First-principles data

According to DFT-r2SCAN, Ru₂CoZr₃ in P4/mmm, #123 has a wavelength (dip in reflectance) of 460 nm and a reflectance (dip in reflectance) of 49 %.
At the r²SCAN+SOC level, Y₄Te₂SeS₄ in C2/m, #12 shows a undoped Seebeck coefficient with scattering by density of states (900 K) of -787 μV/K.
According to HSE12s, SnCoRuMn in F4̄3m, #216 has a density of states within about 0.2 eV of the Fermi level of 0.391 states/eV per atom, a spin polarisation near the Fermi level of -27.07 % and a largest spin moment on one atom of 4.184 μB.
At the r²SCAN with HSE06 band edges level, the V(Mg) defect in Mg₃CaGeN₄ in Cm, #8 (on the 2a site, fractional coordinates 0.79, 0, 0.15) shows a unpaired electrons (charge -1) of 1 and a unpaired electrons (charge -2) of 0.00.
According to DFT-r2SCAN, amorphous Si42N39H19 at 2.081 g/cm³ (remark: a learned potential made the glass) has a static dielectric constant of 6.816.
According to DFT-PBEsol, GeSi₁₀C in P3m1, #156 (+1.5% equibiaxial strain in (112̄0), other strain components zero) has an energy relative to the unstrained cell of 5.953 meV/atom and a mean in-plane stress, positive in tension of 3.374 GPa.
At the DFT-PBEsol level, Cd₄SSe₂Te in R3m, #160 (+2% biaxial strain parallel to (101̄0)) shows a lowest optical phonon at the zone centre (negative if imaginary) of 24.70 cm⁻¹.
According to DFT-r2SCAN, Ru₃V₅ in Cmmm, #65 has a magnetic moment of 0.05 μB/atom.